LaNiAs2 in I-4m2
functional: r²SCAN
nearest neighbours (Ni–As): 2.34 Å
nearest neighbours (La–Ni): 3.17 Å